Calculated properties

r2SCAN-L gives SnAuAg [F-43m] a cell volume (Z = 4) of 275.0 Å³. PBEsol predicts that Co3Ru3WTi [P-4m2] has a cell volume of 100.1 Å³ and a number of atoms in the cell of 8. PET-OMat-S (machine-learned potential) gives Ir2BiSbP2 [P21] a cell volume (12 atoms) of 235.4 Å³ and a volume per atom of 19.62 Å³. r2SCAN predicts that TlZn2CuPd6 [P4/nmm] has a cell volume (Z = 2) of 296.2 Å³.